Ag on the La site in La3AgSiSe7 (space group P6_3, hexagonal) was studied in r2SCAN with HSE06 band edges, where its unpaired electrons (charge 0) equals 0.00, its unpaired electrons (charge -1) equals 1 and its unpaired electrons (charge -2) equals 0.00.